TlAuHfTe₃ [P2₁/m] by r²SCAN+rVV10 → enthalpy of formation -0.60 eV/atom
C₄H₁₄MnN₈O₆ [P1̄] by r²SCAN+rVV10 → cV(298 K) 1.09 J/(g K)
Y6Al2SiS14 [P3] by r²SCAN shifted to the HSE06 gap → refractive index in the long-wavelength limit 2.49, high-frequency dielectric constant ε∞ 6.18, RI at 589 nm 2.61, long-wavelength refractive-index anisotropy 0.015, birefringence at a wavelength of 589 nm 0.016, νd 16
LiPaSn2S5 [Cmc21] by r²SCAN+rVV10 → convex hull distance ΔE_hull 54 meV per atom, cohesive energy (E_coh) 4.56 eV/atom, density 4.81 g/cc, ΔHf (incl. SOC) -1.141 eV/atom
YMg₅Pd₆ [P2/m] by DFT (r2SCAN) → imaginary part of the interband dielectric function at 3 eV 7.2, imaginary part of the interband dielectric function at 5 eV 4.2
CdSnSbAs [I2₁2₁2₁] by r²SCAN+SOC (remark: The undoped crystal's own electrons and holes change the coefficient by 10 μV/K or more up to 10¹⁹ per cm³ at 300 K, up to 10¹⁹ at 600 K and up to 10²⁰ at 900 K, and the second set's often at heavier doping and lower temperature too. Those values, of which some even have their sign reversed, hang on the gap, and on giving electrons and holes the same relaxation time. r2SCAN usually makes a gap too narrow. HSE06 gives these bands a gap of 0.01 eV) → undoped electrical conductivity over relaxation time along the a axis at room temperature 0.52 ×10¹⁸ per Ω m s, undoped electrical conductivity over relaxation time along the a axis at 600 K 1.5 ×10¹⁸ per Ω m s, undoped electrical conductivity over relaxation time along the a axis at 900 K 3.0 ×10¹⁸ per Ω m s, conductivity-to-relaxation-time ratio (undoped, b direction, 300 K) 0.45 ×10¹⁸ per Ω m s, conductivity-to-relaxation-time ratio (undoped, b direction, 600 K) 1.3 ×10¹⁸ per Ω m s, conductivity-to-relaxation-time ratio (undoped, b direction, 900 K) 2.9 ×10¹⁸ per Ω m s
LaMgAg [P6̄2m] by DFT (r2SCAN) → enthalpy of formation -0.27 eV/atom
CaRh2O6 [P-31m] by DFT (r2SCAN) → average Bader charge of Ca 1.67 e, average Bader charge of Rh 1.83 e, average Bader charge of O -0.89 e
CuHg₂AlTe₄ [Pmn2₁] by HSE06+SOC → S (undoped, τ ∝ 1/DOS, 600 K) -681 μV K⁻¹, S (undoped, τ ∝ 1/DOS, 900 K) -456 μV K⁻¹
ScAlN2 [R-3m] by DFT-PBEsol → minimum optical phonon frequency ω_min at the Γ point (imaginary modes negative) 217.2 1/cm, orientationally averaged electronic relative permittivity εr,∞ 8.046, static refractive index n(0) averaged over directions 2.837, birefringence (ne − no) -0.026
NaCo2FeF8 [Cmmm] by r²SCAN+U shifted to the HSE06 gap → optical absorption edge at 1 μm⁻¹ (direct transitions only) 2.99 eV, computed optical absorption onset relative to Eg 0.12 eV, optical absorption edge at 10 μm⁻¹ (direct transitions only) 3.76 eV, α_dir(589 nm) 0.00 per μm, ideal solar conversion efficiency of a 0.5 micron thick PV cell without phonon-assisted absorption 2.1 %
Ba₃Cr₂S₆ [R3̄c] by Boltzmann equation in r²SCAN (remark: without scattering by spins) → κL anisotropy (max/min) at room temperature from the r²SCAN phonon BTE 1.64, smallest principal value of the lattice thermal conductivity tensor at room temperature from the Boltzmann transport equation with r²SCAN 1.77 W m-1 K-1, r2SCAN direction-averaged lattice thermal conductivity κL at room temperature 2.15 W m-1 K-1
GaSb/Hg0.3125Mg0.6875Se on GaSb(110) by HSE06+SOC → valence band lineup (GaSb measured from Hg₀.₃₁₂₅Mg₀.₆₈₇₅Se) 1.67 eV, computed energy gap of GaSb 0.593 eV, computed energy gap of Hg₀.₃₁₂₅Mg₀.₆₈₇₅Se 1.77 eV
TiNb₂C [Cmmm] by DFT (r2SCAN) → net magnetic moment μ 0.00 μB per atom
CaLaY₄ [C2/m] by DFT (r2SCAN) → elastic tensor component C46 -3.1 GPa
Ba₂SrBiO₆ [P2₁/c] by DFT (r2SCAN) → N(EF) including spin-orbit coupling 0.44 per eV per atom
Cs₂LiLuAs₂ [Ibam] by r²SCAN+rVV10 → volume 32.1 A^3/atom
C₈H₄O₈Pb₂ [P1̄] by r²SCAN+rVV10 → computed minimum direct band gap 4.09 eV, computed band gap in the presence of spin-orbit coupling 3.80 eV
CsGaS2-mC16 [C2/c], holes by HSE06+SOC → maximum PF/τ at room temperature 13 ×10¹⁰ W/(m K² s), maximum PF/τ at 600 K 27 ×10¹⁰ W/(m K² s), maximum PF/τ at 900 K 32 ×10¹⁰ W/(m K² s)
KTiO₃ [C2/m], on the lattice of KHfO3 by hybrid DFT (HSE06) → minimum optical phonon frequency ω_min at the Γ point (imaginary modes negative) -155.1 1/cm
K₅FeO₄ [Pbca] by hybrid DFT (HSE06) → computed minimum direct band gap 3.37 eV
SnSeTe [I212121] by DFT-PBEsol (remark: doubtful: it relaxed to a cell whose proportions differ from the given one's by over 8%) → volume 33.6 A^3/atom
TiSiC₂ [P6₃mc] by PET-OMAD-S+D3(BJ) (machine-learned potential) → minimum optical phonon frequency ω_min at the Γ point (imaginary modes negative) 100.7 1/cm, orientation-averaged phonon thermal conductivity at room temperature 60.34 W m-1 K-1, lattice contribution to the thermal conductivity normal to the c axis at room temperature 76.68 W m-1 K-1, lattice contribution to the c-axis thermal conductivity at room temperature 27.64 W m-1 K-1, average lattice thermal conductivity of the isotopically pure crystal at room temperature 64.08 W m-1 K-1
Sc4Ni2Ru [R-3m] by DFT (r2SCAN) → EFG tensor eigenvalue Vzz for Ni -1.15 ×10²¹ V/m², (Vxx − Vyy)/Vzz at the Ni site 0.00, size of the Ni NMR quadrupolar coupling CQ 4.49 MHz, highest NQR transition frequency for Ni 2.25 MHz, EFG tensor eigenvalue Vzz for Ru 0.65 ×10²¹ V/m², (Vxx − Vyy)/Vzz at the Ru site 0.00
Sc₄SbTeBr₄ [P2/m] by DFT (r2SCAN) → volume 27.8 A^3/atom
CaMg₂SnCl₈ [P2/m] by r²SCAN+rVV10 → dNN(Mg–Cl) 2.49 Å, dNN(Ca–Cl) 2.70 Å, dNN(Sn–Cl) 2.80 Å
wurtzite MnS by hybrid DFT (HSE06) → computed minimum direct band gap 3.99 eV
TiFeCuSn [F-43m] by DFT (r2SCAN) → electron occupation of the 5s subshell per tin atom 1.4, occupied Sn 5s band center relative to the Fermi level -9.05 eV, electron occupation of the 5p subshell per tin atom 3.4, occupied Sn 5p band center relative to the Fermi level -4.17 eV
Sr2Au4Ge3Si [P-4m2] by DFT (r2SCAN) → unscreened Drude plasma energy 5.05 eV, lowest principal unscreened plasma frequency 4.11 eV, energy of the lowest plasmon mode 12.87 eV, plasmonic FOM (−Re ε/Im ε) at 633 nm 0.41, solar absorptance of an opaque sample 38 %, visible light transmittance of a 10 nm film 36 %
crystalline HfTaC2 on amorphous HfSiO4 by r²SCAN with HSE06 band edges (remark: a learned potential made the glass; doubtful) → barrier height ΦBp 4.495 eV
TaP [I41md], -2.4% uniaxial strain along [110] by PET-MAD-S 1.6+D3(BJ) (machine-learned potential) → minimum optical phonon frequency ω_min at the Γ point (imaginary modes negative) 134.7 1/cm
ZrTiAgAu [P4mm] by DFT (r2SCAN) → elastic tensor component C11 163 GPa, elastic tensor component C12 107 GPa, elastic tensor component C13 101 GPa, elastic tensor component C33 188 GPa, elastic tensor component C44 74.5 GPa, elastic tensor component C66 83.2 GPa